DFT results

With r2SCAN+rVV10, we obtain for Hg2CdF8 (space group P-1) a Hg-projected spin moment magnitude from a calculation with spin-orbit coupling of 0.31 Bohr magnetons and a F-projected spin moment magnitude from a calculation with spin-orbit coupling of 0.14 Bohr magnetons. With DFT (r2SCAN), we obtain for Ni₄Pt₄Cu₅ (space group I4/m) a Ni-projected spin moment magnitude from a calculation with spin-orbit coupling of 0.87 Bohr magnetons, a Pt-projected spin moment magnitude from a calculation with spin-orbit coupling of 0.18 Bohr magnetons and a net μ_spin (SOC) of 3.94 μB per formula unit. Calculations on Ba₃OsN₃ (space group P6₃/m) with DFT (r2SCAN) yield an Os-projected spin moment magnitude from a calculation with spin-orbit coupling of 0.49 Bohr magnetons and a N-projected spin moment magnitude from a calculation with spin-orbit coupling of 0.16 Bohr magnetons. With r2SCAN+U, we obtain for PbCd2NpO6 (space group R3) a Np-projected spin moment magnitude from a calculation with spin-orbit coupling of 1.03 Bohr magnetons. Calculations on CmSeCl (space group Pnma) with DFT (r2SCAN) yield an abs(ms) on Cm (SOC) of 6.59 Bohr magnetons. Calculations on LiNi₂AtO₆ (space group R3) with r2SCAN+U yield a Ni-projected spin moment magnitude from a calculation with spin-orbit coupling of 1.67 Bohr magnetons. With DFT (r2SCAN), we obtain for Hf₂TiFe (space group Imm2) a Ti-projected spin moment magnitude from a calculation with spin-orbit coupling of 0.28 Bohr magnetons and a Fe-projected spin moment magnitude from a calculation with spin-orbit coupling of 1.29 Bohr magnetons. Calculations on francisite-type BiCu₃O₂(SeO₃)₂I with r2SCAN+rVV10 yield a Cu-projected spin moment magnitude from a calculation with spin-orbit coupling of 0.66 Bohr magnetons and a net μ_spin (SOC) of 2.99 μB per formula unit. With r2SCAN+rVV10, we obtain for PuO₂(OH)₂ (space group C2/m) a Pu-projected spin moment magnitude from a calculation with spin-orbit coupling of 1.55 Bohr magnetons. With DFT (r2SCAN), we obtain for NpIr₃B₂ (space group P6/mmm) a Np-projected spin moment magnitude from a calculation with spin-orbit coupling of 3.45 Bohr magnetons and a net μ_spin (SOC) of 3.56 μB per formula unit. With r2SCAN+rVV10, we obtain for K₃NpSn₂Se₆ (space group C2/m) a Np-projected spin moment magnitude from a calculation with spin-orbit coupling of 2.90 Bohr magnetons. Calculations on Cs2TlF6 (space group Fm-3m) with DFT (r2SCAN) yield a F-projected spin moment magnitude from a calculation with spin-orbit coupling of 0.15 Bohr magnetons and a net μ_spin (SOC) of 0.99 μB per formula unit. Calculations on NiIr₂F₈ (space group C2/m) with r2SCAN+U yield a Ni-projected spin moment magnitude from a calculation with spin-orbit coupling of 1.76 Bohr magnetons and an Ir-projected spin moment magnitude from a calculation with spin-orbit coupling of 0.48 Bohr magnetons. Calculations on Y₂FeIr₃P₄ (space group P-4m2) with DFT (r2SCAN) yield a Fe-projected spin moment magnitude from a calculation with spin-orbit coupling of 2.37 Bohr magnetons. Calculations on InRhSbO₆ (space group P-31c) with DFT (r2SCAN) yield a Rh-projected spin moment magnitude from a calculation with spin-orbit coupling of 0.46 Bohr magnetons and a net μ_spin (SOC) of 0.98 μB per formula unit. Calculations on NiPt₂Au (space group P4mm) with DFT (r2SCAN) yield a Ni-projected spin moment magnitude from a calculation with spin-orbit coupling of 0.93 Bohr magnetons and a net μ_spin (SOC) of 1.36 μB per formula unit. Calculations on BiCmCl₆ (space group C2) with r2SCAN+rVV10 yield an abs(ms) on Cm (SOC) of 6.51 Bohr magnetons and a net μ_spin (SOC) of 6.84 μB per formula unit. Calculations on Sr₂PbPuO₆ (space group P2₁/c) with r2SCAN+U yield a Pu-projected spin moment magnitude from a calculation with spin-orbit coupling of 2.05 Bohr magnetons. With r2SCAN+rVV10, we obtain for UTe₂Br (space group C2/m) a U-projected spin moment magnitude from a calculation with spin-orbit coupling of 1.86 Bohr magnetons and a Te-projected spin moment magnitude from a calculation with spin-orbit coupling of 0.12 Bohr magnetons. With r2SCAN+U, we obtain for NpTi₂O₆ (space group C2/m) a Np-projected spin moment magnitude from a calculation with spin-orbit coupling of 2.50 Bohr magnetons and a net μ_spin (SOC) of 2.88 μB per formula unit. With r2SCAN+rVV10, we obtain for RbK3Np2Te6 (space group C2/m) a Np-projected spin moment magnitude from a calculation with spin-orbit coupling of 3.08 Bohr magnetons. With DFT (r2SCAN), we obtain for Ag₂CdPuO₆ (space group R-3) an Ag-projected spin moment magnitude from a calculation with spin-orbit coupling of 0.14 Bohr magnetons, a Pu-projected spin moment magnitude from a calculation with spin-orbit coupling of 1.04 Bohr magnetons and a net μ_spin (SOC) of 1.85 μB per formula unit. With r2SCAN+U, we obtain for Ni₂FeSnO₆ (space group R3) a Ni-projected spin moment magnitude from a calculation with spin-orbit coupling of 1.44 Bohr magnetons, a Fe-projected spin moment magnitude from a calculation with spin-orbit coupling of 3.97 Bohr magnetons and a net μ_spin (SOC) of 2.00 μB per formula unit. Calculations on Hg₂Os₂O₇ pyrochlore with DFT (r2SCAN) yield an Os-projected spin moment magnitude from a calculation with spin-orbit coupling of 0.94 Bohr magnetons.